At the HSE06 level, CdTe(110)/CdZnTe2(112) [zincblende (110)], lattice match 2 (remark: not checked against measurements) shows a valence offset (film less substrate) of -0.07 eV and a conduction offset (film less substrate) of -0.31 eV.